Calculated properties

formula, space group, system, method, result, measured
ZnF3, R-3c, -, r2SCAN, formation energy relative to the convex hull 101 meV/atom; cohesive energy of the solid 2.88 eV atom⁻¹; density of states at the Fermi level 0.27 per eV per atom; band-structure Sommerfeld coefficient γ_band 2.56 mJ/(mol K²); crystallographic density Dx 4.27 g/cm3, -
W3Rh3Pt2, #47, -, r2SCAN, formation energy relative to the convex hull 74 meV/atom; cohesive energy of the solid 6.65 eV atom⁻¹; density of states at the Fermi level 0.58 per eV per atom; band-structure Sommerfeld coefficient γ_band 10.96 mJ/(mol K²); crystallographic density Dx 17.65 g/cm3; heat of formation with spin-orbit effects included -0.197 eV atom⁻¹, -
CoCu4, -, "(0001)-oriented film, slab thickness ca. 10 Å, Miller indices {111} referred to the underlying cubic lattice", PBEsol+DMFT, linear specific heat coefficient γ 41.705 mJ/(mol K²), -
delta-Ni5Ga3, -, -, r2SCAN, formation energy relative to the convex hull 0.0 meV/atom; cohesive energy of the solid 4.33 eV atom⁻¹; density of states at the Fermi level 0.48 per eV per atom; band-structure Sommerfeld coefficient γ_band 9.12 mJ/(mol K²); crystallographic density Dx 9.08 g/cm3, -
CaCu4P2, P42/mnm, -, r2SCAN, vibrational entropy S_vib at T = 50 K 16.1 J/(mol K); vibrational entropy S_vib at T = 100 K 65.8 J/(mol K); vibrational entropy S_vib at T = 200 K 154.0 J/(mol K); vibrational entropy S_vib at T = 298 K 215.6 J/(mol K); vibrational entropy S_vib at T = 600 K 333.2 J/(mol K); vibrational entropy S_vib at T = 1000 K 421.4 J/(mol K), -
Sr2Cu15Zn2, #166, -, r2SCAN, formation energy relative to the convex hull 28 meV/atom; cohesive energy of the solid 3.46 eV atom⁻¹; density of states at the Fermi level 0.33 per eV per atom; band-structure Sommerfeld coefficient γ_band 15.0 mJ/(mol K²); crystallographic density Dx 7.68 g/cm3, -
IrSi64, #215, -, r2SCAN, formation energy relative to the convex hull 59 meV/atom; cohesive energy of the solid 4.67 eV atom⁻¹; density of states at the Fermi level 0.12 per eV per atom; band-structure Sommerfeld coefficient γ_band 18.2 mJ/(mol K²); crystallographic density Dx 2.55 g/cm3; heat of formation with spin-orbit effects included 0.032 eV atom⁻¹, -
Pd3Pb2Te2, Pmmn, -, r2SCAN, formation energy relative to the convex hull 3 meV/atom; cohesive energy of the solid 3.62 eV atom⁻¹; density of states at the Fermi level 0.23 per eV per atom; band-structure Sommerfeld coefficient γ_band 3.71 mJ/(mol K²); crystallographic density Dx 9.58 g/cm3; heat of formation with spin-orbit effects included -0.361 eV atom⁻¹, "density 9.9 g/cm³ (pašavaite, directly measured, synthetic)"
ScPd3Sn2, Cmmm, -, r2SCAN, formation energy relative to the convex hull 124 meV/atom; cohesive energy of the solid 4.44 eV atom⁻¹; density of states at the Fermi level 0.40 per eV per atom; band-structure Sommerfeld coefficient γ_band 5.64 mJ/(mol K²); crystallographic density Dx 9.21 g/cm3; heat of formation with spin-orbit effects included -0.629 eV atom⁻¹, -
ZrTi4Ga2, #65, -, r2SCAN, formation energy relative to the convex hull 84 meV/atom; cohesive energy of the solid 4.64 eV atom⁻¹; density of states at the Fermi level 0.64 per eV per atom; band-structure Sommerfeld coefficient γ_band 10.57 mJ/(mol K²); crystallographic density Dx 5.66 g/cm3, -
Ti2CSb, #166, -, PBEsol+DMFT, linear specific heat coefficient γ 8.828 mJ/(mol K²), -
Ca6Ag3Ge5, Cm, -, r2SCAN, formation energy relative to the convex hull 0.0 meV/atom; cohesive energy of the solid 3.51 eV atom⁻¹; density of states at the Fermi level 0.40 per eV per atom; band-structure Sommerfeld coefficient γ_band 13.0 mJ/(mol K²); crystallographic density Dx 4.64 g/cm3, -